DFT results

AgVTeO₆ (space group P3̄1c), n-type carriers by HSE06 + SOC → S (600 K, doping 1e+18 cm⁻³) -632 μV/K, S (600 K, doping 1e+19 cm⁻³) -434 μV/K, S (600 K, doping 1e+20 cm⁻³) -241 μV/K, S (600 K, doping 1e+21 cm⁻³) -71 μV/K
NaLuPdO3 (space group C2/m) by DFT (r2SCAN) → b-axis electron effective mass 0.19 m₀, conduction-band effective mass along a 9.8 m₀
Ti₃TaNi₁₂ intermetallic (space group P4/mmm) by DFT (r2SCAN) → σ_abs/V for a small spherical nanoparticle in water at λ = 400–700 nm 6.9 μm²/μm³, σ_abs/V for a small spherical nanoparticle in water at λ = 700–1350 nm 1.6 μm²/μm³
RbVBr₃ (rubidium vanadium bromide) (space group P6₃cm) by r2SCAN+U+rVV10 → Vzz(Rb) 1.55 ×10²¹ V/m², (Vxx − Vyy)/Vzz at the Rb site 0.12, Rb quadrupolar coupling magnitude 5.02 MHz, highest nuclear quadrupole resonance frequency of rubidium 2.51 MHz
GdBiSe3 (space group R3m) by r2SCAN+rVV10 → Gd–Se nearest-neighbor distance 2.78 Å, Bi–Se nearest-neighbor distance 2.84 Å
NdMn3V4O12 (space group R-3) by r2SCAN+U → avg. spin mag. moment per Mn (own + induced) 4 μB
BaNb₂O₃(PO₄)₂ (space group R3̄c) by DFT (r2SCAN) → rms atomic displacement of barium per Cartesian direction at 298 K 0.107 Å, rms atomic displacement of niobium per Cartesian direction at 298 K 0.073 Å, rms atomic displacement of phosphorus per Cartesian direction at 298 K 0.072 Å, rms atomic displacement of oxygen per Cartesian direction at 298 K 0.100 Å
Ga₃SiCN₃ (space group Pm), at 300 K by DFT (r2SCAN) → single-grain lattice thermal conductivity κl (a axis, 100 nm grain) 23 W/m-K, lattice thermal conductivity along the b axis within a single 100 nm grain 42 W/m-K, intragranular κ_lat along the c axis (grain size 100 nm) 25 W/m-K
Ni₂In₃ intermetallic (space group P3̄m1), +1.6% uniaxial strain along [11-20] by hybrid DFT (HSE06) → lowest ω_opt(Γ) (< 0 if imaginary) 108.1 cm⁻¹
La₅C₂I₉ (space group P1̄) by r2SCAN+rVV10 → max. AOFM for longitudinal acoustic waves 201.33 10⁻¹⁵ s³/kg, maximum Brillouin figure of merit n⁷p²/(ρv) 2310.1 10⁻⁹ m² s/kg, pressure derivative of the average refractive index (dn/dP) 66.16 10⁻³ per GPa, maximum stress-optic coefficient 26.4 per TPa
CuGa₂SeS₃ (space group P1) by DFT (r2SCAN) → computed band gap 0.00 eV
CuAg₂Ga₈ intermetallic (space group Immm) by DFT (r2SCAN) → E_form 0.07 eV/atom